Calculated properties

crystal  functional  relative coherence contribution to the lattice thermal conductivity at 300 K (HSE06) [%]  average frequency-normalised phonon broadening at 300 K at the HSE06 level [%]
wolframite-type NiMoO4  Boltzmann equation in the hybrid HSE06  5.76  2.4